First-principles data

Sc6Al2O (Fm-3m) was studied in PBEsol, where its conventional cell volume equals 669.3 Å³ and its number of atoms in the cell equals 36.